Crystal, Symmetry, Case, measured, Functional, Result
InGaB2N4, No. 82, -, -, PET-OMAD-S (machine-learned potential), lowest optical phonon frequency at Γ (imaginary shown as negative) 193.4 1/cm; average κ_L at 300 K 32.65 W m⁻¹ K⁻¹; 300 K lattice thermal conductivity (LTC) transverse to the c axis 35.58 W m⁻¹ K⁻¹; c-axis κ_lat at 300 K 26.81 W m⁻¹ K⁻¹; directionally averaged lattice thermal conductivity at 300 K without isotope scattering 33.36 W m⁻¹ K⁻¹
HgZnMoO4, No. 216, -, -, HSE06 hybrid DFT, calculated E_gap 4.23 eV
WSeTe, -, "ultrathin sheet, bilayer, 180° twist, Te above a hollow site", -, PBE+D3(BJ), bilayer binding energy 0.520 J/m^2
Sr3Ge2O3Te3, No. 160, start: r²SCAN, -, GW (G0W0@r2SCAN), calculated E_gap 2.43 eV
glaucochroite (CaMnSiO4), -, -, density 3.48 g/cm³ (glaucochroite), r2SCAN meta-GGA, mass density 3.48 g/cm3; energy above the lowest-energy combination of other phases -6 meV per atom; E_coh 5.94 eV per atom
delafossite ScCuO2, No. 166, (10-10) in-plane biaxial strain of +2%, -, DFT (PBEsol), E_strained − E_unstrained 9.841 meV per atom; average of the two in-plane principal stresses (tension taken as positive) 6.310 GPa
AuCuSn2, P-3m1, -, -, PET-MAD-S 1.6 (machine-learned potential), lowest optical phonon frequency at Γ (imaginary shown as negative) 70.06 1/cm
CaCuO2, P4/mmm, +2% biaxial strain in the (100) plane, -, r2SCAN meta-GGA, electron-phonon coupling constant λ 0.123; mean free path l_e of conduction electrons at 300 K 27.31 nm
BaAg2Bi2, No. 129, -, -, r2SCAN meta-GGA, mass density 8.70 g/cm3; energy above the lowest-energy combination of other phases 9 meV per atom; E_coh 2.94 eV per atom; D(E_F) 0.31 per eV per atom
antifluorite Rb2Se, Fm-3m, -, -, HSE06 under pressure (with r2SCAN+rVV10's cells and pressures), derivative of the HSE06 energy gap with respect to ln V -2.10 eV; derivative of the minimum direct HSE06 bandgap with respect to ln V -3.37 eV
cubic Na2S, -, -, "density 1.856 g/cm³ (293 K), a = 6.526 Å (antifluorite)", DFT (PBEsol), mass density 1.882 g/cm3; mean NN distance 2.817 Å; a-axis lattice constant 6.506 Å; average Na-site bond length (4 nearest neighbors) 2.817 Å
SrWS4, I41/a, -, -, PET-OMAD-S (machine-learned potential), VRH shear modulus G 13.04 GPa; isotropic Young's modulus in the Voigt–Reuss–Hill (VRH) scheme 35.06 GPa; C11 59.36 GPa; C12 30.19 GPa; C13 28.20 GPa; C33 47.43 GPa
LiBe2(BO3)F2, No. 37, -, -, r2SCAN meta-GGA, V/N 12.8 A^3/atom
cinnabar (HgS), P3121, -, -, r2SCAN+rVV10, wavenumber of the lowest optical phonon at the Γ point 37 1/cm; max. Gamma-point phonon frequency (incl. LO/TO splitting) 358 1/cm
Hg3Ni2Se2F6, No. 164, -, -, r2SCAN meta-GGA, net magnetization 0.31 μ_B/atom
CPO2NF2, No. 82, -, -, r2SCAN+D4, heat of formation -1.68 eV per atom
Mg4MnTe4S, I-4, -, -, r2SCAN+rVV10, maximum local magnetic moment 4.39 Bohr magnetons; saturation magnetic polarisation J_s 0.00 T; energetic preference for ferromagnetism over the lowest-lying alternative ordering -1 meV per magnetic atom
Ta4Co3Sn4, P-43m, -, -, r2SCAN meta-GGA, V/N 18.4 A^3/atom
BaMn2AsP, No. 107, -, -, r2SCAN meta-GGA, mass density 5.25 g/cm3; energy above the lowest-energy combination of other phases 3 meV per atom; E_coh 3.97 eV per atom
ScYAl2N4, R3m, -, -, PBEsol on HSE06 bands with spin–orbit coupling, one-third of the trace of the electron mobility tensor at 300 K 311.2 cm²/Vs; mobility of electrons within the basal plane at T = 300 K 339.2 cm²/Vs; c-axis component of the electron mobility tensor at 300 K 255.3 cm²/Vs; isotropically averaged hole mobility (T = 300 K) 276.0 cm²/Vs; basal-plane hole mobility at 300 K 170.7 cm²/Vs; mobility of holes in the c direction at 300 K 486.5 cm²/Vs
Li2TaAs2, P-3m1, -, -, r2SCAN meta-GGA, V/N 17.1 A^3/atom
Ba2BiTaSe6, No. 225, -, -, DFT (PBEsol), calculated E_g^dir 0.542 eV
RhIrAs, No. 216, -, -, "a learned potential, quasi-harmonic to first order, on a structure that the potential relaxed and DFT didn't", "orientationally averaged coefficient of linear thermal expansion α at 300 K from a machine-learned interatomic potential 7.4 ppm/°C; MLIP-predicted mean CLTE, 300 K to 1000 K 7.7 ppm/°C; thermodynamic Grüneisen parameter at 300 K computed with a machine-learned interatomic potential 2.07; thermal pressure coefficient at 300 K from a machine-learning potential 5.22 MPa/K; axial thermal expansivity along a at T = 300 K using a machine-learned force field 7.4 ppm/°C; coefficient of thermal expansion in the b direction at 300 K calculated with a machine learning interatomic potential 7.4 ppm/°C"
RbMnClF4, No. 123, -, -, r2SCAN+U, net magnetization 0.00 μ_B/atom